Simulation summary

cubic yttrium oxide fluoride (F-43m)
functional: B1WC
remark: without LO-TO splitting
highest zone-center phonon: 441 cm⁻¹

LaDy3S6 (P21/m)
functional: DFT-r2SCAN
remark: without LO-TO splitting
highest zone-center phonon: 341 cm⁻¹

CsKAg2ZrS4 (P2), under biaxial strain of +1.2% in the (010) plane
functional: DFT-PBEsol
remark: without LO-TO splitting
highest zone-center phonon: 371 cm⁻¹

Sc4C3 (I-43d)
functional: SevenNet-l3i5 (machine-learned potential)
remark: without LO-TO splitting
highest zone-center phonon: 657 cm⁻¹

Ga6Se5S (P3m1), uniaxial [1-100] strain of +0.8%
functional: r²SCAN+D3(BJ)
remark: without LO-TO splitting
highest zone-center phonon: 329 cm⁻¹

TiSiC2 (P-4m2)
functional: DFT-HSE06
remark: without LO-TO splitting
highest zone-center phonon: 793 cm⁻¹

GaCl3 (gallium chloride) (P-1), P = 1.5 GPa
functional: HSE06+D3
remark: without LO-TO splitting
highest zone-center phonon: 453 cm⁻¹

Mn2AlGe (I4mm), uniaxial [110] strain of +1%
functional: DFT-r2SCAN
remark: without LO-TO splitting
highest zone-center phonon: 437 cm⁻¹

LaNiBi (P6_3/mmc), at the lattice parameters of LaNiSb
functional: DFT-r2SCAN
remark: without LO-TO splitting
highest zone-center phonon: 220 cm⁻¹

CdZnHg2STe3 (Amm2), under biaxial strain of -0.8% in the (001) plane
functional: Stillinger-Weber (force field)
remark: without LO-TO splitting
highest zone-center phonon: 344 cm⁻¹

Y6FeSi2S14 (P3)
functional: DFT-r2SCAN
remark: without LO-TO splitting
highest zone-center phonon: 564 cm⁻¹

LaRh2Zn3 (P6/mmm), +2% uniaxial strain along [1-100]
functional: DFT-PBEsol
remark: without LO-TO splitting
highest zone-center phonon: 249 cm⁻¹

Ba4Ge3O10 (I4/mmm), uniaxial [110] strain of +0.75%
functional: DFT-HSE06
remark: without LO-TO splitting
highest zone-center phonon: 630 cm⁻¹

FeCu2In4 (I4/mmm)
functional: DFT-r2SCAN
remark: not the ground state; without LO-TO splitting
highest zone-center phonon: 214 cm⁻¹

Mg3ZnSe3Te (Pm)
functional: PET-OMat-S (machine-learned potential)
remark: without LO-TO splitting
highest zone-center phonon: 286 cm⁻¹

Hf5C4O (R-3m)
functional: DFT-PBEsol
remark: without LO-TO splitting
highest zone-center phonon: 666 cm⁻¹

MgHfMoO6 (P42nm)
functional: DFT-r2SCAN
remark: has imaginary modes; without LO-TO splitting
highest zone-center phonon: 855 cm⁻¹

AgSc2AsSe2 (I-4m2)
functional: DFT-PBEsol
remark: without LO-TO splitting
highest zone-center phonon: 269 cm⁻¹

B4PAs2Sb (R3m), +1% equibiaxial strain in (11-20), other strain components zero
functional: SevenNet-l3i5 (machine-learned potential)
remark: without LO-TO splitting
highest zone-center phonon: 717 cm⁻¹

Hf3Au6Zn2Ga (Immm), at the lattice parameters of Hf3Rh6Zn2Ga
functional: DFT-r2SCAN
remark: without LO-TO splitting
highest zone-center phonon: 211 cm⁻¹

In2Al3N5 (R3m), +2% biaxial strain in the (0001) plane
functional: r²SCAN+D3(BJ)
remark: without LO-TO splitting
highest zone-center phonon: 838 cm⁻¹

Ga2AlAs3 (P3m1), +3.6% equibiaxial strain in (0001), other strain components zero
functional: DFT-PBEsol
remark: without LO-TO splitting
highest zone-center phonon: 352 cm⁻¹

Cs3RbK2As2 (P3m1)
functional: PET-MAD-S 1.6 (machine-learned potential)
remark: without LO-TO splitting
highest zone-center phonon: 122 cm⁻¹

Cu2TeBr6 (R-3), uniaxial [1-100] strain of -2.4%
functional: HSE06+D3
remark: without LO-TO splitting
highest zone-center phonon: 198 cm⁻¹